Computed values

| Crystal | Method | Remark | Result |
|---|---|---|---|
| PtGa2 | r²SCAN | - | volume change on formation from the elements -2.71 %; energy of formation ΔEf -182.4 kJ/mol; energy relative to the lowest-energy decomposition products -12.6 kJ/mol; elastic modulus (E) 66.7 GPa; bulk modulus (K) 135 GPa; shear modulus 24 GPa |
| Au3In2 with copper occupying 4 out of 12 gold sites | r²SCAN | it fails the test of stability | volume change on formation from the elements -0.86 %; energy of formation ΔEf -0.1460 eV/atom; energy relative to the lowest-energy decomposition products 0.0633 eV/atom |
| NiGa with lead occupying 2 out of 10 gallium sites | r²SCAN | it fails the test of stability | volume change on formation from the elements -16.11 %; energy of formation ΔEf -0.1552 eV/atom; energy relative to the lowest-energy decomposition products 0.1917 eV/atom |
| AuSn4 with indium occupying 5 out of 16 tin sites | r²SCAN | - | volume change on formation from the elements -0.173 %; energy of formation ΔEf -0.109 eV/atom; energy relative to the lowest-energy decomposition products 0.047 eV/atom |
| co-substituted Au5Sn (Fe on 3/20 Au sites, Zn on 2/4 Sn sites) | r²SCAN | - | volume change on formation from the elements -1.09 %; energy of formation ΔEf -0.00289 eV/atom; energy relative to the lowest-energy decomposition products 0.080 eV/atom |
| Ni5Al3 with silver occupying 5 out of 15 nickel sites | r²SCAN | it fails the test of stability | volume change on formation from the elements -6.84 %; energy of formation ΔEf -0.346 eV/atom; energy relative to the lowest-energy decomposition products 0.17 eV/atom |
| Ni3Sn with Ag on 7 of 18 Ni sites and Pb on 2 of 6 Sn sites | r²SCAN | it fails the test of stability | volume change on formation from the elements -10.13 %; energy of formation ΔEf 0.0787 eV/atom; energy relative to the lowest-energy decomposition products 0.1895 eV/atom |
| NiIn with zinc occupying 5 out of 12 indium sites | r²SCAN | it fails the test of stability | volume change on formation from the elements -1.68 %; energy of formation ΔEf -0.172 eV/atom; energy relative to the lowest-energy decomposition products 0.063 eV/atom |
| NiSb3 with Zn on 4 of 8 Ni sites and Pb on 7 of 24 Sb sites | r²SCAN | it fails the test of stability | volume change on formation from the elements 1.16 %; energy of formation ΔEf -0.000808 eV/atom; energy relative to the lowest-energy decomposition products 0.090 eV/atom |
| AgIn with lead occupying 2 out of 10 indium sites | r²SCAN | it fails the test of stability | volume change on formation from the elements -2.03 %; energy of formation ΔEf 0.0337 eV/atom; energy relative to the lowest-energy decomposition products 0.080 eV/atom |
| co-substituted Cu10Sn3 (Au on 6/20 Cu sites, Al on 2/6 Sn sites) | r²SCAN | - | volume change on formation from the elements -4.57 %; energy of formation ΔEf -0.0662 eV/atom; energy relative to the lowest-energy decomposition products 0.068 eV/atom |
| Cu3Sn with indium occupying 4 out of 10 tin sites | r²SCAN | - | volume change on formation from the elements -9.12 %; energy of formation ΔEf -0.00595 eV/atom; energy relative to the lowest-energy decomposition products 0.022 eV/atom |
| Au8Al3 with bismuth occupying 4 out of 12 aluminum sites | r²SCAN | it fails the test of stability | volume change on formation from the elements -2.80 %; energy of formation ΔEf -0.1343 eV/atom; energy relative to the lowest-energy decomposition products 0.0588 eV/atom |
| Cu6Sn5 with palladium occupying 2 out of 12 copper sites | r²SCAN | - | volume change on formation from the elements -6.15 %; energy of formation ΔEf -0.1417 eV/atom; energy relative to the lowest-energy decomposition products 0.0010 eV/atom |
| Cu3Al with Ag on 4 of 18 Cu sites | r²SCAN | it fails the test of stability | volume change on formation from the elements -3.22 %; energy of formation ΔEf -0.121 eV/atom; energy relative to the lowest-energy decomposition products 0.067 eV/atom |
| AgAl | r²SCAN | - | volume change on formation from the elements -0.38 %; energy of formation ΔEf -4.62 kJ/mol; energy relative to the lowest-energy decomposition products -4.62 kJ/mol; elastic modulus (E) 103.300 GPa; bulk modulus (K) 101.5 GPa; shear modulus 38.8 GPa |
| AuSn with Pd on 3 of 10 Au sites and Pb on 2 of 10 Sn sites | r²SCAN | - | volume change on formation from the elements -0.351 %; energy of formation ΔEf -0.283 eV/atom; energy relative to the lowest-energy decomposition products 0.00059 eV/atom |
| co-substituted Ag2Ga (Fe on 9/18 Ag sites, Zn on 1/9 Ga sites) | r²SCAN | it fails the test of stability | volume change on formation from the elements -7.05 %; energy of formation ΔEf 0.0723 eV/atom; energy relative to the lowest-energy decomposition products 0.15 eV/atom |
| Cu7In3 with zinc occupying 2 out of 12 indium sites | r²SCAN | - | volume change on formation from the elements -8.32 %; energy of formation ΔEf -0.0406 eV/atom; energy relative to the lowest-energy decomposition products 0.0018 eV/atom |
| Au3In with tin occupying 2 out of 6 indium sites | r²SCAN | - | volume change on formation from the elements -6.25 %; energy of formation ΔEf -0.1048 eV/atom; energy relative to the lowest-energy decomposition products 0.0225 eV/atom |
| PtGa with aluminum occupying 4 out of 12 gallium sites | r²SCAN | - | volume change on formation from the elements -11.7 %; energy of formation ΔEf -0.821 eV/atom; energy relative to the lowest-energy decomposition products -0.00023 eV/atom |
| Ni3Sb | r²SCAN | - | volume change on formation from the elements -20.6 %; energy of formation ΔEf -38.88 kJ/mol; energy relative to the lowest-energy decomposition products 10.4 kJ/mol; elastic modulus (E) 160 GPa; bulk modulus (K) 188 GPa; shear modulus 59 GPa |
| PdPb2 | r²SCAN | - | volume change on formation from the elements -8.22 %; energy of formation ΔEf -64.2 kJ/mol; energy relative to the lowest-energy decomposition products -17.7 kJ/mol; elastic modulus (E) 54.2 GPa; bulk modulus (K) 74 GPa; shear modulus 20 GPa |
| AgIn with aluminum occupying 5 out of 10 indium sites | r²SCAN | it fails the test of stability | volume change on formation from the elements -3.12 %; energy of formation ΔEf 0.0179 eV/atom; energy relative to the lowest-energy decomposition products 0.059 eV/atom |